[HSEsol+SOC] BaCaAs2 (No. 187), uniaxially strained by -1% along [1-100]: calculated band gap = 0.37 eV
[r2SCAN+rVV10] Ba3LaBiS6 (R-3c): formation energy per atom = -2.05 eV/atom
[r²SCAN] Sc4SbPTe2 (No. 10): minimum Sc–P interatomic distance = 2.65 Å, minimum Sc–Sb interatomic distance = 2.84 Å, minimum Sc–Te interatomic distance = 2.92 Å
[r2SCAN+rVV10] CuV4Te8 (No. 216): formation energy per atom = -0.46 eV/atom
[r2SCAN+rVV10] Te-Ge-Se glass (34 at.% Ge and 16 at.% Se, balance Te) (remark: a learned potential made the glass): ρ = 5.149 g/cm^3, tensile modulus = 20.190 GPa, ⟨CN⟩ = 2.690, average nearest-neighbor bond length = 2.602 Å, energy of formation ΔEf = 0.001 eV/atom
[Boltzmann equation in PBEsol] CaRh2O4 (No. 62), temperature: 300, grain: 20: average phonon thermal conductivity at 300 K from Boltzmann transport with the PBEsol functional = 9.25 W m-1 K-1, phonon thermal conductivity κph in the direction where it is lowest, from the Boltzmann equation with the PBEsol functional at 300 K = 5.16 W m-1 K-1, max/min anisotropy ratio of κ_lat at 300 K from Boltzmann transport calculations using the PBEsol functional = 3.01, mean frequency-normalised phonon broadening at 300 K from Boltzmann transport with the PBEsol functional = 2.39 %, fraction of lattice thermal conductivity due to wave-like tunneling at 300 K from the Boltzmann transport equation with PBEsol = 5.13 %, average lattice thermal conductivity for a grain size of 20 nm at 300 K (BTE, PBEsol) = 3.87 W m-1 K-1
[r2SCAN+rVV10 shifted to the HSE06 gap] CeBr3Cl (No. 12): refractive index n (λ → ∞) = 2.23, electronic contribution to the dielectric constant = 4.97, real part of the complex refractive index at 589 nm = 3.09, long-wavelength birefringence = 0.203, refractive-index anisotropy at 589 nm = 0.600, direct optical absorption onset E_onset at 1 μm⁻¹ = 1.99 eV
[r²SCAN] AgScSe2 (No. 113): bulk elastic modulus = 66 GPa
[r2SCAN+rVV10] C3H4ON2S (No. 2): modulus of the sulfur nuclear quadrupole coupling e²Qq/h = 33.8 MHz, highest S NQR frequency = 18.2 MHz
[r2SCAN with HSE06 band edges] Sr3W2O9 (No. 15), lanthanum substituting for strontium, Wyckoff 4e, x = 0, y = 0.24, z = 0.25 (remark: further charges may be stable): free-to-bound emission linewidth at 300 K (hole capture in charge state 0) = 0.63 eV
[r²SCAN] CeScS3 (No. 62), 600 K: phonon frequency below which 50% of the heat is carried for a grain size of 100 nm = 58 1/cm, phonon frequency below which 90% of the heat is carried for a grain size of 100 nm = 242 1/cm
[r²SCAN] La4RuZn (No. 216), 99Ru Mössbauer effect: isomer shift (IS) at the Ru site relative to Ru metal = 0.20 mm/s, e²qQ for Ru = 0.46 mm/s, main component Vzz of the EFG tensor at Ru = 5.96 ×10²¹ V/m², EFG asymmetry parameter η at the Ru site = 0.00
[r2SCAN with HSE06 band edges] 4H-germanium: p-type pinning energy E_pin(p) − E_VBM = -1.64 eV, n-type doping limit below the CBM = -0.60 eV
[r²SCAN] La2MoN3 (No. 71): worst-axis ρ0λ = 33.7 ×10⁻¹⁶ Ω m²
[r²SCAN] ScZrMn17 (No. 1): total magnetic moment per atom = 0.00 Bohr magnetons per atom
[r2SCAN+rVV10] La6SiSb2Se3 (C2/m): electronic density of states at the Fermi level N(EF) = 0.35 per eV per atom